Calculated properties

BaBi2O4 (C2/m) was studied in PET-OMat-S+D3(BJ) (machine-learned potential), where its cell volume V (Z = 4) equals 541.4 Å³ and its volume per atom equals 19.33 Å³.

Ag$_5$CuSn$_2$ (Pm, monoclinic) was studied in PBE+D3, where its cell volume V (Z = 1) equals 145.0 Å³.

Within PET-OMat-S (machine-learned potential), Mn2FePtNi6Pd2 (P1) is found to have a cell volume V of 150.8 Å³ and a number of atoms in the cell of 12.

Within LAK, CuAu-ordered InGaP2 (P-4m2) is found to have a cell volume V of 95.05 Å³ and a number of formula units Z of 1.

Within r2SCAN meta-GGA, BiBO3 (R-3c) is found to have a cell volume V (hexagonal axes, Z = 6) of 391.2 Å³.

Li$_3$Mn$_2$(PO$_4$)$_3$ (P2$_1$/c, monoclinic) was studied in r2SCAN+U, where its cell volume V (80 atoms) equals 884.0 Å³ and its volume per atom equals 11.05 Å³.

Within AM05, HfNi4Li (F-43m) is found to have a cell volume V of 294.9 Å³ and a number of atoms in the cell of 24.

Within SCAN, LaMoGe$_3$ (P6$_3$/mmc, hexagonal) is found to have a cell volume V of 195.4 Å³ and a number of atoms in the cell of 10.

CSi$_2$ (Imma, orthorhombic) was studied in PET-MAD-S 1.6 (machine-learned potential), where its cell volume V equals 147.2 Å³ and its number of atoms in the cell equals 12.

La2PdAs2 (P63/mmc) was studied in r2SCAN meta-GGA, where its cell volume V equals 254.2 Å³ and its number of atoms in the cell equals 10.

Within HSE06 hybrid DFT, TiVMo$_2$Pd$_2$ (Imma, orthorhombic) is found to have a cell volume V of 357.6 Å³ and a number of formula units Z of 4.

Within Stillinger-Weber (force field), Cd2ZnSeTe2 (Cmc21) is found to have a cell volume V (Z = 4) of 716.2 Å³.